Within r2SCAN, Sc2GaTe (space group Cmcm) is found to have a wavelength of the reflectance dip of 450 nm and a reflectivity at the dip of 32 %.
Within r2SCAN, Y4RhSeS2 (space group P2/m) is found to have a wavelength of the reflectance dip of 670 nm and a reflectivity at the dip of 25 %.
Within r2SCAN, Ta4Ir5Al (space group Pmmm) is found to have a wavelength of the reflectance dip of 720 nm and a reflectivity at the dip of 43 %.
Within r2SCAN, ZrCu4Al (space group P6/mmm) is found to have a wavelength of the reflectance dip of 510 nm and a reflectivity at the dip of 42 %.
LaPd2As2 (space group P4/nmm) was studied in r2SCAN, where its wavelength of the reflectance dip equals 630 nm and its reflectivity at the dip equals 41 %.
TmPdIn (space group P-62m) was studied in r2SCAN, where its wavelength of the reflectance dip equals 550 nm and its reflectivity at the dip equals 45 %.
BaAg2AlS4 (space group I222) was studied in r2SCAN, where its wavelength of the reflectance dip equals 550 nm and its reflectivity at the dip equals 11 %.
Within r2SCAN, Os4Al13 (space group C2/m) is found to have a wavelength of the reflectance dip of 690 nm and a reflectivity at the dip of 35 %.
Within r2SCAN, Mg4Sn5 (space group I4/mmm) is found to have a wavelength of the reflectance dip of 600 nm and a reflectivity at the dip of 77 %.
Y2TiIr4Ge3 (space group P-4m2) was studied in r2SCAN, where its wavelength of the reflectance dip equals 610 nm and its reflectivity at the dip equals 44 %.
Within r2SCAN, NbPt6Zn (space group P4/mmm) is found to have a wavelength of the reflectance dip of 620 nm and a reflectivity at the dip of 57 %.
Within r2SCAN, ScPd3Sn (space group Cmcm) is found to have a wavelength of the reflectance dip of 400 nm and a reflectivity at the dip of 40 %.
Within r2SCAN, Zr3TcZn2 (space group P4/mmm) is found to have a wavelength of the reflectance dip of 430 nm and a reflectivity at the dip of 50 %.
Within r²SCAN+rVV10, ordered Sc2Te2.5S0.5 (space group C2/m) is found to have a wavelength of the reflectance dip of 440 nm and a reflectivity at the dip of 30 %.
Within r2SCAN, Ca3Zn2In3 (space group Cmcm) is found to have a wavelength of the reflectance dip of 420 nm and a reflectivity at the dip of 48 %.
Zr3NiIr2Al3 (space group P-62m) was studied in r2SCAN, where its wavelength of the reflectance dip equals 610 nm and its reflectivity at the dip equals 53 %.
ordered Sc1.5Al0.5N (space group P6_3/mmc) was studied in r2SCAN, where its wavelength of the reflectance dip equals 700 nm and its reflectivity at the dip equals 43 %.
Within r2SCAN, ScCoRuSi (space group F-43m) is found to have a wavelength of the reflectance dip of 520 nm and a reflectivity at the dip of 39 %.
MgTaCo4 (space group F-43m) was studied in r2SCAN, where its wavelength of the reflectance dip equals 490 nm and its reflectivity at the dip equals 52 %.
Within r²SCAN+rVV10, SrCaMg2Bi4 (space group I4mm) is found to have a wavelength of the reflectance dip of 700 nm and a reflectivity at the dip of 24 %.
Within r2SCAN, Zr2Ni2Cu2InAl (space group P-4m2) is found to have a wavelength of the reflectance dip of 520 nm and a reflectivity at the dip of 39 %.
HfIr4Sn6 (space group I-42m) was studied in r2SCAN, where its wavelength of the reflectance dip equals 580 nm and its reflectivity at the dip equals 37 %.
Within r²SCAN+rVV10, Sr2IrN (space group P4/mmm) is found to have a wavelength of the reflectance dip of 690 nm and a reflectivity at the dip of 40 %.
Within r2SCAN, SrNi2Si (space group P63/mmc) is found to have a wavelength of the reflectance dip of 600 nm and a reflectivity at the dip of 45 %.